PBE predicts that wurtzite gallium(III) antimonide (space group P6_3mc) has a unit-cell volume of 119.7 Å³ and a number of atoms in the cell of 4.
HSE06 gives CoAu2MgC (space group P4/mmm) a unit cell volume (Z = 1) of 73.49 Å³ and a volume per atom of 14.70 Å³.
r2SCAN predicts that MnCd2S3 (space group P6_3mc) (remark: not the ground state) has a unit cell volume of 291.7 Å³ and a number of atoms in the cell of 12.
PBE predicts that Al2PSb (space group R3m) has a unit-cell volume (hexagonal axes) of 302.7 Å³ and a number of atoms in the cell of 12.
PBEsol predicts that PbMgSSe (space group Pmm2) has a cell volume V of 120.2 Å³ and a number of atoms in the cell of 4.
r2SCAN predicts that TiHfSb (space group Pnma) has a cell volume (Z = 4) of 242.2 Å³ and a volume per atom of 20.18 Å³.
PBE predicts that MoNbN2 (space group Pnnm) has a unit cell volume (8 atoms) of 83.72 Å³.
SevenNet-0 (machine-learned potential) predicts that RuIr3Te8 (space group R-3) has a volume of the conventional unit cell (hexagonal axes, Z = 3) of 830.7 Å³ and a volume per atom of 23.07 Å³.
vdW-DF-cx gives Mo6RhAl (space group Pm-3) a unit cell volume (Z = 1) of 121.0 Å³.
r2SCAN gives Pd24Co7As (space group Pm-3m) a cell volume (32 atoms) of 458.6 Å³.
PET-MAD-S 1.6+D3(BJ) (machine-learned potential) gives InScN2 (space group R3m) a cell volume V (hexagonal axes) of 179.1 Å³ and a number of formula units Z of 3.
r2SCAN+rVV10 predicts that BaAu2SnBi (space group I-4m2) has a volume of the unit cell (Z = 2) of 273.4 Å³.
PBEsol predicts that V2Ti4Sr5KN12 (space group P4mm) has a unit cell volume of 336.7 Å³, a number of atoms in the cell of 24 and a volume per atom of 14.03 Å³.
r2SCAN predicts that Ca2PtAg (space group Fm-3m) has a unit cell volume of 360.5 Å³, a number of atoms in the cell of 16 and a volume per atom of 22.53 Å³.
r2SCAN predicts that AlZn2Fe6 (space group C2/m) has a conventional cell volume of 222.8 Å³ and a number of formula units Z of 2.
MACE-MPA-0 (machine-learned potential) gives PbSnLiCl5 (space group P1) a unit cell volume (Z = 1) of 245.1 Å³ and a volume per atom of 30.64 Å³.
MS-PBEl gives ZrW2Cr3N6 (space group P312) (remark: doubtful) a volume of the unit cell of 119.2 Å³, a number of formula units Z of 1 and a volume per atom of 9.937 Å³.
LAK predicts that SrGeS2 (space group P4/mmm) has a unit-cell volume of 100.9 Å³ and a number of atoms in the cell of 4.
r2SCAN+U predicts that Cs2MnPdCl6 (space group P4/mmm) has a volume of the unit cell (10 atoms) of 261.0 Å³.
HSE06+D3 gives Sr2SeBr2 (space group C2/m) a cell volume (10 atoms) of 347.1 Å³.
LDA gives Al4NiPtRh2 (space group R-3m) a conventional cell volume (hexagonal axes, Z = 3) of 309.5 Å³.
OFR2 gives SnSi4C (space group Imm2) a volume of the conventional unit cell of 221.1 Å³ and a number of formula units Z of 2.
PBEsol gives SnSrC (space group P4/nmm) a unit-cell volume (Z = 2) of 133.7 Å³.
PET-OMat-S (machine-learned potential) predicts that In4GaP3As2 (space group R3m) has a volume of the unit cell (hexagonal axes) of 797.8 Å³ and a number of formula units Z of 3.
r2SCAN+rVV10 gives Bi2Ta5Te2 (space group P4/mmm) a cell volume V of 215.8 Å³ and a number of formula units Z of 1.
PBEsol predicts that LiRuSb2O6 (space group R3) has a unit cell volume (hexagonal axes) of 361.6 Å³ and a number of formula units Z of 3.
EAM (force field) gives Ag4Pd7 (space group C2/m) a cell volume V (Z = 2) of 340.3 Å³ and a volume per atom of 15.47 Å³.
LDA gives Sn2CdPbTe4 (space group Pmmm) a cell volume (Z = 1) of 238.8 Å³.
rev-vdW-DF2 gives Sc4Se4TeS (space group C2/m) a unit cell volume of 489.9 Å³ and a number of formula units Z of 2.
PBEsol predicts that Al4P3Sb (space group R3m) has a volume of the unit cell (hexagonal axes) of 537.5 Å³ and a number of atoms in the cell of 24.
r2SCAN gives HfScLu3N4 (space group Cm) a unit-cell volume of 253.9 Å³ and a number of formula units Z of 2.
PET-MAD-S 1.6 (machine-learned potential) gives Cs4SiCN4 (space group C2/m) a unit cell volume (Z = 2) of 537.9 Å³.